Simulation summary

- CdO6RuSr2 [C2/m]: r²SCAN 4d orbital population per Cd atom (occupied states) 9.9, centroid of the occupied Cd 4d PDOS (E_F = 0) -7.04 eV, 4d orbital population per Ru atom (occupied states) 5.4, centroid of the occupied Ru 4d PDOS (E_F = 0) -4.76 eV, 2p orbital population per O atom (occupied states) 5.1, centroid of the occupied O 2p PDOS (E_F = 0) -2.59 eV
- Br2FLa [R3m]: rev-vdW-DF2 cell volume per atom 26.8 A^3/atom
- Ga2In6O8Pt [Fm-3m]: r²SCAN Fröhlich effective mass for holes 7.1 mₑ, electron Fröhlich mass 0.13 mₑ
- CaGe4NaRh4 [P4/mmm]: r²SCAN average interband dielectric loss factor ε″ over the 800–2500 nm band 19
- La3LiMgO6 [R-3c]: r²SCAN total magnetic moment per atom 0.00 Bohr magnetons per atom
- VNi3, (10-10) film, about 8 Å thick, with Cu for the outermost Ni: HSEsol calculated electronic band gap 0.00 eV
- Rb2Pt3S4 [Fmmm], Cr on Pt's site, site 8e at 0.25 0.25 0, in the growth that favours it most: r2SCAN+rVV10 with HSE06 band edges (remark: further charges may be stable) formation energy at the VBM for charge state +1 -0.09 eV, formation energy at the VBM for charge state 0 0.37 eV
- ZnGaON [Pmc21]: r²SCAN F_vib(50 K) 67 meV atom⁻¹, F_vib(100 K) 66 meV atom⁻¹, F_vib(200 K) 57 meV atom⁻¹, F_vib(298 K) 40 meV atom⁻¹, F_vib(600 K) -46 meV atom⁻¹, F_vib(1000 K) -215 meV atom⁻¹
- Ge(110)/ZnSiAs2(110) heterojunction: r2SCAN+rVV10 with dielectric-dependent hybrid r2SCAN band edges (remark: not checked against measurements) barrier height for holes going from Ge to ZnSiAs2 0.85 eV, barrier height for electrons going from ZnSiAs2 to Ge -0.31 eV
- Al3CuNb12 [Pmmm]: r²SCAN 4d orbital population per Nb atom (occupied states) 4.3, centroid of the occupied Nb 4d PDOS (E_F = 0) -1.90 eV, 3d orbital population per Cu atom (occupied states) 9.6, centroid of the occupied Cu 3d PDOS (E_F = 0) -3.46 eV, 3p orbital population per Al atom (occupied states) 2.2, centroid of the occupied Al 3p PDOS (E_F = 0) -2.54 eV
- As4PSn5 [I4/mmm]: r²SCAN elastic tensor component C11 128 GPa, elastic tensor component C12 62.5 GPa, elastic tensor component C13 30.0 GPa, elastic tensor component C33 161 GPa, elastic tensor component C44 33.8 GPa, elastic tensor component C66 64.7 GPa
- CuTaZn [I4mm]: r²SCAN mean Bader basin volume V_Bader of Ta 15.9 Å^3, mean Bader basin volume V_Bader of Cu 13.5 Å^3, mean Bader basin volume V_Bader of Zn 13.5 Å^3
- CuIn4Ni [P4/mmm]: GGA-PBEsol electrical resistivity at 300 K 5.1 μΩ cm
- Ba3In2O6 [I4/mmm]: DD-RSH-CAM with spin-orbit coupling calculated DD-RSH-CAM E_g(min. direct) − E_g(fundamental) 0.82 eV
- Mg6Si2N [Fm-3m]: PET-OMAD-S (machine-learned potential) formation energy from the elements -0.27 eV per atom
- MgNiPdF6 [P42nm]: r2SCAN+U and HSE06 (remark: signs depend on the cell's orientation) piezoelectric coefficient d15 -0.1 pC/N, piezoelectric coefficient d31 -0.2 pC/N, piezoelectric coefficient d33 0.3 pC/N
- C18H32MnN2O8P2 [P-1], (001) surface, ending in H over CH4, C3H2 (out of C3H3), 2 H (out of H2N), PO (out of HPO) and O, from the bulk band edges: HSE VBM depth below vacuum 5.92 eV
- Pt3RuSi4Sr2 [P-4m2]: GGA-PBEsol formation energy from the elements -0.92 eV per atom
- Bi2F9O6Y5 [Cmc21]: r²SCAN formation energy from the elements -3.65 eV per atom
- Hg2K3O6Sb [C2/m]: r²SCAN energy above the ground-state hull 11 meV atom⁻¹, crystal binding energy relative to isolated atoms 3.22 eV per atom, ρ_calc 6.41 g/cm3, formation enthalpy with spin-orbit coupling -1.296 eV per atom
- TiYZr [P3m1], on the lattice of YScZr: PBEsol+DMFT largest paramagnetic-state d-shell local moment at long times 0.439 Bohr magnetons, largest instantaneous d-shell magnetic moment 1.727 Bohr magnetons, quasiparticle mass enhancement 1/Z 1.194
- N3Sr2Ta [Cmc21], carbon substitutional on nitrogen (C_{N}), site 4a at 0 0.39 0.13: r2SCAN with HSE06 band edges (+/0) thermodynamic transition level above the valence band edge 0.20 eV, donor ionization energy (+/0) 3.09 eV, acceptor ionization energy (0/-) 1.48 eV, (0/-) thermodynamic transition level below the conduction band edge 1.81 eV
- BeTe2Zn [Pmn21], aluminum substitutional on beryllium (Al_{Be}), in the growth that favours it most: r2SCAN+rVV10 with HSE06 band edges formation energy with the Fermi level at midgap 0.69 eV
- Bi2Fe2O7 [C2/m]: GGA-PBEsol arithmetic mean of the Voigt and Reuss shear moduli 23.27 GPa, VRH-averaged elastic modulus E 59.23 GPa, maximum atom-resolved spin moment 2.228 Bohr magnetons, Poisson's ratio (Voigt–Reuss–Hill average) 0.273, polycrystalline longitudinal sound velocity 3.451 km/s, S-wave velocity of the polycrystalline material 1.929 km/s
- Zn2MnO3 [Cc]: r2SCAN+U (remark: without LO-TO splitting) maximum zone-center phonon frequency (no LO-TO splitting) 536 1/cm
- Sr2Cu2S3 [C2/m], holes: HSE06 with spin–orbit coupling peak τ-scaled power factor σS²/τ at 300 K under the constraint abs(S) ≥ 100 μV K⁻¹ 15 ×10¹⁰ W/(m K² s)
- Si(100) with a Mo2N(001) overlayer: r2SCAN+rVV10 shortest distance across the interface 1.82 Å, interfacial dipole -1.06 eV
- Ag6Al3La2 [P-62m]: r²SCAN unscreened plasma energy of the conduction electrons 3.44 eV, smallest principal Drude plasma energy ħω_p 3.10 eV, energy of the lowest plasmon mode 9.55 eV, quasi-static Q_LSPR (−ε_1/ε_2) at 633 nm 0.84, solar absorptance of an opaque sample 35 %, daylight transmittance of a 10 nm film 34 %
- B2CaCo2 [Fddd]: r²SCAN optical dielectric constant (real part, 633 nm) -0.87, optical dielectric constant (imaginary part, 633 nm) 20
- Be8BC3 [Pm-3m]: r²SCAN ρ_ph(300 K) along the best-conducting direction (r2SCAN) 9.61 μΩ cm, ρ_max/ρ_min over crystal directions in r2SCAN 1.00, electrical resistivity due to phonon scattering at 77 K, calculated with Ziman's formula and the r2SCAN functional 0.08 μΩ cm, temperature coefficient of the phonon-limited resistivity at 300 K 0.685 % per K, Drude relaxation time at 300 K (r2SCAN) 20.3 fs, ħω_p (r²SCAN) 5.01 eV
- AlC2Zr3 MAX phase [P63/mmc], n-type carriers: r2SCAN with spin–orbit coupling (remark: The undoped crystal's own electrons and holes change the coefficient by 10 μV/K or more up to 10²¹ per cm³ at 300 K, up to 10²¹ at 600 K and up to 10²¹ at 900 K, and the second set's often at heavier doping and lower temperature too. Those values, of which some even have their sign reversed, hang on the overlap, and on giving electrons and holes the same relaxation time. r2SCAN can close a real gap. HSE06 gives these bands no gap) absolute Seebeck coefficient S(T = 900 K) at doping level N = 1e+18 cm⁻³ 14 μV/K, absolute Seebeck coefficient S(T = 900 K) at doping level N = 1e+19 cm⁻³ 14 μV/K, absolute Seebeck coefficient S(T = 900 K) at doping level N = 1e+20 cm⁻³ 14 μV/K, absolute Seebeck coefficient S(T = 900 K) at doping level N = 1e+21 cm⁻³ 11 μV/K
- La7SbS5 [Cmcm]: r2SCAN+rVV10 main component V_zz of the EFG tensor at Sb -10.5 ×10²¹ V/m², quadrupole asymmetry parameter for antimony 0.44, absolute value of eQV_zz/h at the antimony nucleus 137 MHz, highest ν_NQR(Sb) 39.8 MHz